Crystal, Space group, Method, Cell volume V [Å³], Number of formula units Z
CdZn4O5, I-4m2, AM05, 253.0, 2
perovskite LaLuO₃, -, r²SCAN, 292.6, 4